* AlCu2Ba (space group No. 166): vdW-DF3-opt2 unit cell volume (hexagonal axes) 268.9 Å³, number of atoms in the cell 12, volume per atom 22.41 Å³
* ZnCuGe2O6 (space group No. 15): r2SCAN+U volume of the unit cell (40 atoms) 452.4 Å³, volume per atom 11.31 Å³
* Ge4AsP3 (space group No. 107): DFT (r2SCAN) unit cell volume 295.5 Å³, number of formula units Z 2
* CdN2 (space group No. 139): DFT (r2SCAN) volume of the conventional unit cell (Z = 2) 318.9 Å³
* Ni2CoRuSi8 (space group No. 123): mBEEF unit cell volume 157.0 Å³, number of formula units Z 1
* Mn2CoAu (space group P4/mmm): DFT (PBEsol) (remark: not the ground state) volume of the conventional unit cell (4 atoms) 54.56 Å³
* InV3O6 (space group No. 146): DFT (PBEsol) volume of the unit cell (hexagonal axes, Z = 3) 315.3 Å³
* NbHfN2 (space group No. 123): RPBE unit cell volume 46.11 Å³, number of atoms in the cell 4, volume per atom 11.53 Å³
* HfZnO3 (space group No. 148): SCAN+rVV10 (remark: doubtful: the cell isn't fully relaxed) unit cell volume (hexagonal axes) 339.1 Å³, number of formula units Z 6, volume per atom 11.30 Å³
* Zn2HgBa (space group No. 160): hybrid DFT (HSE06) conventional cell volume (hexagonal axes) 330.3 Å³, number of atoms in the cell 12
* Al5CuPtCo (space group No. 99): DFT (PBEsol) volume of the unit cell 109.8 Å³, number of atoms in the cell 8
* IrThSi (space group No. 187): DFT (r2SCAN) conventional cell volume 62.82 Å³, number of formula units Z 1
* aluminum vanadate (space group No. 2): r2SCAN+U unit cell volume 424.8 Å³, number of atoms in the cell 36, volume per atom 11.80 Å³
* MoIn6O12 (space group No. 148): PET-OMAD-S (machine-learned potential) conventional cell volume (hexagonal axes) 702.8 Å³, number of formula units Z 3
* barium titanate (space group No. 148): r2SCAN+D3(BJ)-ATM unit cell volume (hexagonal axes) 427.6 Å³, number of atoms in the cell 30
* SrZnRuO4 (space group I4mm): MACE-MPA-0 (machine-learned potential) volume of the unit cell 184.9 Å³, number of atoms in the cell 14